First-principles data

LDA run on Bi4Se3Te3 (Cm, no. 8) finished: conventional cell volume = 594.5 Å³, number of formula units Z = 2
LDA run on SbAs (R3m) finished: conventional cell volume (hexagonal axes) = 147.2 Å³, number of formula units Z = 3
r2SCAN run on ZnPbSrO2ICl (Cm, no. 8) finished: conventional cell volume (14 atoms) = 330.2 Å³
PET-OMAD-S (machine-learned potential) run on ZrNb intermetallic (R-3m, no. 166) finished: conventional cell volume (hexagonal axes, Z = 3) = 119.1 Å³, volume per atom = 19.85 Å³